crystal; space group; theory; result
Al3Ga3S6TeSe2; Cm, No. 8; DFT (PBEsol); unit cell volume (30 atoms) 691.7 Å³
MgHfNi4; F-43m, No. 216; r2SCAN meta-GGA; "unit cell volume 311.3 Å³; number of atoms in the cell 24; volume per atom 12.97 Å³"